amorphous Al2O3, strontium substituting for aluminum (Sr_{Al})
functional: HSE06
remark: this method failed its lab check; a learned potential made the glass
SD of the (0/-1) level above EV over sites: 0.21 eV

tetragonal ZnF2(101) covered by tetragonal Ta2Ni(110)
functional: r2SCAN+rVV10
shortest nearest-neighbor distance across the interface: 2.11 Å
interface dipole (ID): -0.924 eV

AlNi4Ca2Ge3 (space group P-4m2, No. 115)
functional: r²SCAN
R at λ = 450 nm: 48 %
R at λ = 550 nm: 57 %
R at λ = 633 nm: 58 %
R at λ = 650 nm: 59 %

Ni4ZrMg (space group F-43m, No. 216)
functional: HSE06
νH: 0.311
polycrystalline longitudinal elastic wave velocity vl: 5.871 km s⁻¹
polycrystalline transverse sound velocity: 3.076 km s⁻¹
θD from the mean sound velocity: 434.6 K

HgZn2CdSSe3 (space group Cm), -1.5% biaxial strain in the (001) plane
functional: PBEsol
lowest optical-branch frequency at the BZ center (negative for an imaginary mode): 23.41 cm⁻¹

InZn3Pd4Ba2 (space group P-4m2, No. 115)
functional: r²SCAN
average Ba Bader charge: 1.27 e
average Pd Bader charge: -0.81 e
average Zn Bader charge: 0.13 e
average In Bader charge: 0.30 e

InAu5Cu4 (space group P4/mmm, No. 123)
functional: r²SCAN
average Cu Bader charge: 0.37 e
average Au Bader charge: -0.44 e
average In Bader charge: 0.72 e

PuRh2Na3S6 (space group C2/m, No. 12)
functional: r²SCAN
shortest Rh–S distance: 2.43 Å
shortest Na–S distance: 2.71 Å
shortest Pu–S distance: 2.72 Å